First-principles data

According to r²SCAN, Ti4GaN2 in No. 63 has an energy of the highest-frequency phonon mode of 71 meV.

At the PBEsol + SOC level, Sr2PdAuAs2 in No. 187 shows an energy of the highest-frequency phonon mode of 28 meV.